First-principles data

- Ba3TiS5 (space group I4/mcm, #140), point defect La_Ba, site 8h at 0.16 0.66 0, in the growth that favours it most: r2SCAN+rVV10 with HSE06 band edges (remark: further charges may be stable) formation energy at the VBM for charge state +1 -1.40 eV
- Fe4Rh5Pd2 (space group C2/m, #12): r2SCAN meta-GGA mean Bader charge on iron atoms 0.69 e, mean Bader charge on rhodium atoms -0.40 e, mean Bader charge on palladium atoms -0.38 e
- film of hexagonal WC (11-20) on orthorhombic SrCO3 (100): r2SCAN+rVV10 (remark: this method failed a lab check: work of separation) work of separation W_sep 1.20 J m-2
- GeSe2 (space group R-3m, #166): vdW-DF-cx (remark: doubtful: it relaxed to a cell whose proportions differ from the given one's by over 8%) volume per atom 22.4 A^3/atom
- ordered Hf0.5Zr0.5O2 (space group Pc, #7), La_Zr-Si_Hf complex, an ordered alloy: HSE06 hybrid DFT (remark: the host may rearrange around La_Zr–Si_Hf(+1)) (+1/0) defect level above the top of the valence band 0.90 eV, donor ionization energy (+1/0) 4.69 eV
- SrYNi2In4 (space group Amm2, #38): r2SCAN meta-GGA perceptual lightness L* 77, CIELAB a* (+ red, − green) 1, color parameter b* 1, CIELAB chroma 2
- U2Co3Al9 (space group Cmcm): r2SCAN meta-GGA largest spin magnetic moment in an atom-centered sphere 2.16 Bohr magnetons, ΔE (lowest non-altermagnetic order minus lowest altermagnetic order) -20 meV per magnetic atom
- Bi2CrS4 (space group P-1, #2): r2SCAN+rVV10 max. atomic moment 2.66 Bohr magnetons, saturation magnetic polarisation J_s 0.00 T, Fermi-level spin polarization magnitude 0.00 %, FM stabilisation energy against the most favourable competing order -21 meV per magnetic atom
- Hf2CoZn (space group P4/mmm, #123): r2SCAN meta-GGA average interband ε₂ between 800 and 2500 nm 28
- Ti3InH (space group Pm-3m, #221): r2SCAN meta-GGA net magnetization 0.00 μB per atom
- NaLiBeGeSe4 (space group I-4), -0.5% uniaxial strain along [001]: vdW-DF3-opt1 calculated bandgap energy 2.06 eV
- V5ZnC2 (space group Immm, #71): GGA-PBEsol bulk modulus B 226 GPa